Computed values

formula  symmetry  theory  result
ordered Sr₂Mg₀.₅Zn₀.₅  #123  DFT-r2SCAN  interband ε_2 at 3 eV 3.9; interband ε_2 at 5 eV 2.3
Ag₂Au₆Ge  #65  DFT-r2SCAN  interband ε_2 at 0.5 eV 100; interband ε_2 at 0.75 eV 66; interband ε_2 at 1 eV 50; interband ε_2 at 1.25 eV 32; interband ε_2 at 1.5 eV 22; interband ε_2 at 2 eV 8.4
Mg₄Ga₅Sn  #123  DFT-r2SCAN  interband ε_2 at 3 eV 7.8; interband ε_2 at 5 eV 1.7
Gd3ZnO  Pm-3m  DFT-r2SCAN  interband ε_2 at 0.5 eV 46; interband ε_2 at 0.75 eV 33; interband ε_2 at 1 eV 25; interband ε_2 at 1.25 eV 22; interband ε_2 at 1.5 eV 22; interband ε_2 at 2 eV 17
CeNiSn  Pnma  DFT-r2SCAN  interband ε_2 at 3 eV 14; interband ε_2 at 5 eV 8.8
Ba2ZnGa3Sn4  P-4m2  DFT-r2SCAN  interband ε_2 at 0.5 eV 37; interband ε_2 at 0.75 eV 29; interband ε_2 at 1 eV 19; interband ε_2 at 1.25 eV 18; interband ε_2 at 1.5 eV 22; interband ε_2 at 2 eV 28
Y₆BiP₂S₃  #12  DFT-r2SCAN  interband ε_2 at 0.5 eV 34; interband ε_2 at 0.75 eV 21; interband ε_2 at 1 eV 7.0; interband ε_2 at 1.25 eV 4.5; interband ε_2 at 1.5 eV 3.0; interband ε_2 at 2 eV 3.5
ScV₂Al₂₀  #227  DFT-r2SCAN  interband ε_2 at 0.5 eV 151; interband ε_2 at 0.75 eV 123; interband ε_2 at 1 eV 89; interband ε_2 at 1.25 eV 58; interband ε_2 at 1.5 eV 41; interband ε_2 at 2 eV 29
Y₆AuSe₃S₂  #12  DFT-r2SCAN  interband ε_2 at 0.5 eV 32; interband ε_2 at 0.75 eV 36; interband ε_2 at 1 eV 29; interband ε_2 at 1.25 eV 25; interband ε_2 at 1.5 eV 18; interband ε_2 at 2 eV 8.6
ScCoAl₄  #51  DFT-r2SCAN  interband ε_2 at 3 eV 20; interband ε_2 at 5 eV 9.4
La₂RuZnC  #123  DFT-r2SCAN  interband ε_2 at 3 eV 8.8; interband ε_2 at 5 eV 6.3
PdSn3  Cmce  DFT-r2SCAN  interband ε_2 at 0.5 eV 111; interband ε_2 at 0.75 eV 79; interband ε_2 at 1 eV 62; interband ε_2 at 1.25 eV 52; interband ε_2 at 1.5 eV 45; interband ε_2 at 2 eV 34
BaRh₂Ga₃  #63  DFT-r2SCAN  interband ε_2 at 3 eV 7.3; interband ε_2 at 5 eV 6.1
Sr₂Ir₂Ga₃  #12  DFT-r2SCAN  interband ε_2 at 0.5 eV 60; interband ε_2 at 0.75 eV 38; interband ε_2 at 1 eV 31; interband ε_2 at 1.25 eV 26; interband ε_2 at 1.5 eV 21; interband ε_2 at 2 eV 12
Zr₅Pt₃  #193  DFT-r2SCAN  interband ε_2 at 3 eV 12; interband ε_2 at 5 eV 9.5
Ru₄AuAl₅  #123  DFT-r2SCAN  interband ε_2 at 0.5 eV 52; interband ε_2 at 0.75 eV 20; interband ε_2 at 1 eV 12; interband ε_2 at 1.25 eV 12; interband ε_2 at 1.5 eV 7.0; interband ε_2 at 2 eV 9.3
Co3Ni  Pmmn  DFT-r2SCAN  interband ε_2 at 3 eV 15; interband ε_2 at 5 eV 4.1
Sc₂ZrCu₄Ge₄  #71  DFT-r2SCAN  interband ε_2 at 0.5 eV 34; interband ε_2 at 0.75 eV 28; interband ε_2 at 1 eV 24; interband ε_2 at 1.25 eV 23; interband ε_2 at 1.5 eV 18; interband ε_2 at 2 eV 21
Ti₅Ge₂Sb₂  #64  DFT-r2SCAN  interband ε_2 at 3 eV 15; interband ε_2 at 5 eV 11
SnP  P4/mmm  DFT-r2SCAN  interband ε_2 at 3 eV 16; interband ε_2 at 5 eV 6.8
Sr₃LaMg₄  #123  DFT-r2SCAN  interband ε_2 at 0.5 eV 84; interband ε_2 at 0.75 eV 43; interband ε_2 at 1 eV 20; interband ε_2 at 1.25 eV 15; interband ε_2 at 1.5 eV 15; interband ε_2 at 2 eV 11